formula  space group  method  result  experimental value
BaPdScTe3  P21/m  r²SCAN+rVV10  distance to the convex hull 58 meV/atom; cohesive energy 4.42 eV/atom; DOS at EF 0.31 per eV per atom; bare Sommerfeld coefficient 4.44 mJ/(mol K²); calculated density 6.11 g/cm^3; ΔEf with SOC -1.351 eV/atom  -
orthorhombic SnTi3  -  DFT-r2SCAN  distance to the convex hull 0.0 meV/atom; cohesive energy 4.67 eV/atom; DOS at EF 0.56 per eV per atom; bare Sommerfeld coefficient 5.24 mJ/(mol K²); calculated density 6.05 g/cm^3; ΔEf with SOC -0.339 eV/atom  SnTi3 (P63/mmc): density = 6 g/cm³
Bi2PdY6  P-62m  r²SCAN+rVV10  distance to the convex hull 0.0 meV/atom; cohesive energy 4.70 eV/atom; DOS at EF 0.59 per eV per atom; bare Sommerfeld coefficient 12.51 mJ/(mol K²); calculated density 6.90 g/cm^3; ΔEf with SOC -0.726 eV/atom  -
Ga2Ni2La3  Pbcm  DFT-r2SCAN  distance to the convex hull 9 meV/atom; cohesive energy 4.36 eV/atom; DOS at EF 0.66 per eV per atom; bare Sommerfeld coefficient 10.85 mJ/(mol K²); calculated density 7.14 g/cm^3  -
Rh6IrCu  P4/mmm  DFT-r2SCAN  distance to the convex hull 31 meV/atom; cohesive energy 5.44 eV/atom; DOS at EF 1.27 per eV per atom; bare Sommerfeld coefficient 24.00 mJ/(mol K²); calculated density 13.36 g/cm^3; ΔEf with SOC 0.015 eV/atom  -
Ir3Nb2Zr3  P6_3/mcm  DFT-r2SCAN  distance to the convex hull 0.0 meV/atom; cohesive energy 7.18 eV/atom; DOS at EF 0.85 per eV per atom; bare Sommerfeld coefficient 15.92 mJ/(mol K²); calculated density 11.67 g/cm^3; ΔEf with SOC -0.770 eV/atom  -
CsCr3Te5  C2/m  r²SCAN+rVV10  distance to the convex hull 0.0 meV/atom; cohesive energy 3.37 eV/atom; DOS at EF 0.18 per eV per atom; bare Sommerfeld coefficient 3.78 mJ/(mol K²); calculated density 5.96 g/cm^3; ΔEf with SOC -0.641 eV/atom  -
MgNb2Rh2  P4/mbm  DFT-r2SCAN  distance to the convex hull 143 meV/atom; cohesive energy 5.44 eV/atom; DOS at EF 0.68 per eV per atom; bare Sommerfeld coefficient 8.05 mJ/(mol K²); calculated density 8.13 g/cm^3  -
Al10Fe2Mg  Cmcm  DFT-r2SCAN  distance to the convex hull 25 meV/atom; cohesive energy 3.73 eV/atom; DOS at EF 0.26 per eV per atom; bare Sommerfeld coefficient 7.9 mJ/(mol K²); calculated density 3.42 g/cm^3  -
Na2Sc2Sb2O  I4/mmm  DFT-r2SCAN  distance to the convex hull 20 meV/atom; cohesive energy 4.14 eV/atom; DOS at EF 0.05 per eV per atom; bare Sommerfeld coefficient 0.77 mJ/(mol K²); calculated density 4.16 g/cm^3; ΔEf with SOC -1.546 eV/atom  -
AuAsTe4  C2/m  r²SCAN+rVV10  distance to the convex hull 46 meV/atom; cohesive energy 2.81 eV/atom; DOS at EF 0.46 per eV per atom; bare Sommerfeld coefficient 6.54 mJ/(mol K²); calculated density 8.16 g/cm^3; ΔEf with SOC 0.008 eV/atom  -
Ce8CrS17  C2/m  DFT-r2SCAN  distance to the convex hull 18 meV/atom; cohesive energy 5.28 eV/atom; DOS at EF 0.44 per eV per atom; bare Sommerfeld coefficient 27.3 mJ/(mol K²); calculated density 4.83 g/cm^3  -
SnPtBaSi2  I4mm  DFT-r2SCAN  distance to the convex hull 95 meV/atom; cohesive energy 4.69 eV/atom; DOS at EF 0.35 per eV per atom; bare Sommerfeld coefficient 4.15 mJ/(mol K²); calculated density 7.57 g/cm^3; ΔEf with SOC -0.625 eV/atom  -
Ti4MgS8  R-3m  DFT-r2SCAN  distance to the convex hull 12 meV/atom; cohesive energy 4.96 eV/atom; DOS at EF 0.41 per eV per atom; bare Sommerfeld coefficient 12.6 mJ/(mol K²); calculated density 3.13 g/cm^3  -
Pt14AgSb  Cmmm  DFT-r2SCAN  distance to the convex hull 43 meV/atom; cohesive energy 5.34 eV/atom; DOS at EF 0.91 per eV per atom; bare Sommerfeld coefficient 34.4 mJ/(mol K²); calculated density 19.38 g/cm^3; ΔEf with SOC -0.015 eV/atom  -
MnRu2Ir5  I4/mmm  DFT-r2SCAN  distance to the convex hull 14 meV/atom; cohesive energy 6.57 eV/atom; DOS at EF 0.78 per eV per atom; bare Sommerfeld coefficient 14.80 mJ/(mol K²); calculated density 18.18 g/cm^3; ΔEf with SOC -0.145 eV/atom  -
Rh2RuY3  Cmmm  DFT-r2SCAN  distance to the convex hull 0.0 meV/atom; cohesive energy 5.63 eV/atom; DOS at EF 0.35 per eV per atom; bare Sommerfeld coefficient 4.98 mJ/(mol K²); calculated density 8.03 g/cm^3  -
Al2Pd9Hf  P4/mmm  DFT-r2SCAN  distance to the convex hull 23 meV/atom; cohesive energy 4.92 eV/atom; DOS at EF 0.54 per eV per atom; bare Sommerfeld coefficient 15.1 mJ/(mol K²); calculated density 11.01 g/cm^3; ΔEf with SOC -0.709 eV/atom  -
Rh4RaO8  R-3m  DFT-r2SCAN  distance to the convex hull 57 meV/atom; cohesive energy 4.80 eV/atom; DOS at EF 0.49 per eV per atom; bare Sommerfeld coefficient 15.1 mJ/(mol K²); calculated density 6.20 g/cm^3; ΔEf with SOC -1.264 eV/atom  -
MgRuO4  P21/c  DFT-r2SCAN  distance to the convex hull 67 meV/atom; cohesive energy 4.81 eV/atom; DOS at EF 0.12 per eV per atom; bare Sommerfeld coefficient 1.74 mJ/(mol K²); calculated density 4.90 g/cm^3  -
trimanganese carbide (Mn3C)  Cmcm  DFT-r2SCAN  distance to the convex hull 137 meV/atom; cohesive energy 4.26 eV/atom; DOS at EF 0.60 per eV per atom; bare Sommerfeld coefficient 5.60 mJ/(mol K²); calculated density 6.90 g/cm^3  Mn3C (Pnma): density = 7.53 g/cm³ (X-ray)
Pt3CoFe4  I4/mmm  DFT-r2SCAN  distance to the convex hull 56 meV/atom; cohesive energy 5.31 eV/atom; DOS at EF 0.85 per eV per atom; bare Sommerfeld coefficient 16.00 mJ/(mol K²); calculated density 13.46 g/cm^3; ΔEf with SOC -0.246 eV/atom  -
Al3Zn4Ca2  Cmce  DFT-r2SCAN  distance to the convex hull 95 meV/atom; cohesive energy 2.55 eV/atom; DOS at EF 0.34 per eV per atom; bare Sommerfeld coefficient 7.20 mJ/(mol K²); calculated density 4.10 g/cm^3  -
Ga3Zn4NiSr2  P-4m2  DFT-r2SCAN  distance to the convex hull 86 meV/atom; cohesive energy 2.59 eV/atom; DOS at EF 0.39 per eV per atom; bare Sommerfeld coefficient 9.2 mJ/(mol K²); calculated density 6.00 g/cm^3  -
RuNi2MgC  P4/mmm  DFT-r2SCAN  distance to the convex hull 11 meV/atom; cohesive energy 5.10 eV/atom; DOS at EF 0.12 per eV per atom; bare Sommerfeld coefficient 1.45 mJ/(mol K²); calculated density 7.34 g/cm^3  -
Ir8MgLa3  R3m  DFT-r2SCAN  distance to the convex hull 39 meV/atom; cohesive energy 6.51 eV/atom; DOS at EF 0.87 per eV per atom; bare Sommerfeld coefficient 24.6 mJ/(mol K²); calculated density 14.81 g/cm^3; ΔEf with SOC -0.635 eV/atom  -
TcThCl  R-3m  r²SCAN+rVV10  distance to the convex hull 0.0 meV/atom; cohesive energy 5.94 eV/atom; DOS at EF 0.64 per eV per atom; bare Sommerfeld coefficient 4.56 mJ/(mol K²); calculated density 7.85 g/cm^3; ΔEf with SOC -1.163 eV/atom  -
Sc3Cu2Al7  R-3m  DFT-r2SCAN  distance to the convex hull 16 meV/atom; cohesive energy 4.21 eV/atom; DOS at EF 0.43 per eV per atom; bare Sommerfeld coefficient 12.0 mJ/(mol K²); calculated density 3.72 g/cm^3  -
La4YAs5  I4/m  r²SCAN+rVV10  distance to the convex hull 18 meV/atom; cohesive energy 5.47 eV/atom; DOS at EF 0.03 per eV per atom; bare Sommerfeld coefficient 0.8 mJ/(mol K²); calculated density 5.95 g/cm^3  -
IrPbLi2Br8  P2/m  r²SCAN+rVV10  distance to the convex hull 40 meV/atom; cohesive energy 3.08 eV/atom; DOS at EF 0.42 per eV per atom; bare Sommerfeld coefficient 11.9 mJ/(mol K²); calculated density 5.47 g/cm^3; ΔEf with SOC -0.915 eV/atom  -
Pd4NiSc5  P4/mmm  DFT-r2SCAN  distance to the convex hull 4 meV/atom; cohesive energy 4.94 eV/atom; DOS at EF 0.60 per eV per atom; bare Sommerfeld coefficient 14.1 mJ/(mol K²); calculated density 6.76 g/cm^3  -
InTa4GeC2  P-6m2  DFT-r2SCAN  distance to the convex hull 46 meV/atom; cohesive energy 7.16 eV/atom; DOS at EF 0.36 per eV per atom; bare Sommerfeld coefficient 6.80 mJ/(mol K²); calculated density 13.08 g/cm^3; ΔEf with SOC -0.494 eV/atom  -